Q: What does r2SCAN+rVV10 give for Sc$_{3}$CuC (space group R$\bar{3}$c)?
A: The EFG asymmetry parameter η at Sc is 0.04 and the C$_{Q}$(⁴⁵Sc) is 50.06 MHz.